First-principles data

According to r²SCAN with HSE06's shift, amorphous Ge27Se59Te14 (remark: a learned potential made the glass) has a n at 1550 nm of 2.686. At the r²SCAN with HSE06's shift level, amorphous Ge$_5$Se$_{80}$Si$_{15}$ (remark: a learned potential made the glass) shows a n at 1550 nm of 2.294. At the r²SCAN with HSE06's shift level, amorphous Ge$_{30}$S$_{55}$Te$_{15}$ (remark: a learned potential made the glass) shows a n at 1550 nm of 2.312. According to r²SCAN with HSE06's shift, amorphous Ge$_{27}$Sb$_{10}$Se$_{34}$Te$_{29}$ (remark: a learned potential made the glass) has a n at 1550 nm of 3.443. According to r²SCAN with HSE06's shift, amorphous Ge$_{17}$S$_{20}$Se$_{63}$ (remark: a learned potential made the glass) has a n at 1550 nm of 2.368. At the r²SCAN with HSE06's shift level, amorphous Si22Te78 (remark: a learned potential made the glass) shows a n at 1550 nm of 3.463. According to r²SCAN with HSE06's shift, amorphous Ga$_5$In$_8$Te$_{87}$ (remark: a learned potential made the glass) has a n at 1550 nm of 4.669. At the r²SCAN with HSE06's shift level, amorphous Ge21P6Se65S8 (remark: a learned potential made the glass) shows a n at 1550 nm of 2.426. According to r²SCAN with HSE06's shift, amorphous Ge$_{21}$Sb$_{44}$Se$_{24}$Te$_{11}$ (remark: a learned potential made the glass) has a n at 1550 nm of 4.730. At the r²SCAN with HSE06's shift level, amorphous Sb38Ge30Te32 (remark: a learned potential made the glass) shows a n at 1550 nm of 5.591. At the r²SCAN with HSE06's shift level, amorphous As$_{27}$S$_{39}$Se$_{34}$ (remark: a learned potential made the glass) shows a n at 1550 nm of 2.562. According to r²SCAN with HSE06's shift, amorphous As$_{15}$Ge$_{28}$Se$_{57}$ (remark: a learned potential made the glass) has a n at 1550 nm of 2.756.